When ZnPbSbAs (Cc) is calculated with r2SCAN+rVV10, the total spin moment per formula unit is 0.00 μB.